Calculated properties

- Fe₃VSe₄ (P4̄), at 600 kelvin: r2SCAN lattice thermal conductivity 2.5 W/(m K), isotopically pure lattice thermal conductivity 2.5 W/(m K), lattice thermal conductivity in 100 nm grains 1.7 W/(m K), lattice thermal diffusivity 1.4 mm²/s, isochoric heat capacity 1.86 MJ/(m³ K), heat capacity weighted anharmonic linewidth percent of frequency 2.5
- Ba₃LaScS₆ (R3̄c), at 300 kelvin: r²SCAN+rVV10 lattice thermal conductivity (a) 1.8 W/(m K), lattice thermal conductivity (b) 1.8 W/(m K), lattice thermal conductivity (c) 2.6 W/(m K)
- PdSiF₆ (R3̄), at 300 kelvin: r2SCAN lattice thermal conductivity 8.2 W/(m K), isotopically pure lattice thermal conductivity 8.2 W/(m K), lattice thermal conductivity in 100 nm grains 4.8 W/(m K), lattice thermal diffusivity 3.0 mm²/s, isochoric heat capacity 2.70 MJ/(m³ K), heat capacity weighted anharmonic linewidth percent of frequency 2.2
- VO(SeO₃) (vanadyl selenite) (P2₁/c), at 600 kelvin: r²SCAN+U lattice thermal conductivity 2.1 W/(m K), isotopically pure lattice thermal conductivity 2.1 W/(m K), lattice thermal conductivity in 100 nm grains 1.9 W/(m K), lattice thermal diffusivity 0.72 mm²/s, isochoric heat capacity 2.92 MJ/(m³ K), heat capacity weighted anharmonic linewidth percent of frequency 5.1
- Ca₃Se₂S (Immm), at 600 kelvin: r²SCAN+rVV10 lattice thermal conductivity 5.4 W/(m K), isotopically pure lattice thermal conductivity 5.5 W/(m K), lattice thermal conductivity in 100 nm grains 3.6 W/(m K), lattice thermal diffusivity 3.3 mm²/s, isochoric heat capacity 1.65 MJ/(m³ K), heat capacity weighted anharmonic linewidth percent of frequency 2.2
- alpha-vanadyl sulfate, at 600 kelvin: r²SCAN+U+rVV10 lattice thermal conductivity (a) 8.1 W/(m K), lattice thermal conductivity (b) 8.1 W/(m K), lattice thermal conductivity (c) 2.9 W/(m K)
- Nd2WO6 (P212121), at 300 K: r2SCAN lattice thermal conductivity (a) 2.9 W/(m K), lattice thermal conductivity (b) 3.0 W/(m K), lattice thermal conductivity (c) 3.0 W/(m K)
- NbSb3O8 (Pc), at 300 K: r2SCAN lattice thermal conductivity 2.8 W/(m K), isotopically pure lattice thermal conductivity 2.8 W/(m K), lattice thermal conductivity in 100 nm grains 2.3 W/(m K), lattice thermal diffusivity 1.2 mm²/s, isochoric heat capacity 2.39 MJ/(m³ K), heat capacity weighted anharmonic linewidth percent of frequency 2.6
- MgGaAlTe₂Se₂ (P1), at 300 kelvin: r²SCAN+rVV10 lattice thermal conductivity (a) 5.1 W/(m K), lattice thermal conductivity (b) 5.3 W/(m K), lattice thermal conductivity (c) 7.0 W/(m K)
- IrAsS4 (C2/m), at 600 K: r²SCAN+rVV10 lattice thermal conductivity (a) 4.0 W/(m K), lattice thermal conductivity (b) 17 W/(m K), lattice thermal conductivity (c) 15 W/(m K)
- ZnBeSe2 (P-4m2), at 600 K: r2SCAN lattice thermal conductivity (a) 11 W/(m K), lattice thermal conductivity (b) 11 W/(m K), lattice thermal conductivity (c) 8.1 W/(m K)
- SrCu₂O₄ (I4₁/a), at 600 kelvin: r2SCAN lattice thermal conductivity (a) 6.6 W/(m K), lattice thermal conductivity (b) 6.6 W/(m K), lattice thermal conductivity (c) 7.3 W/(m K)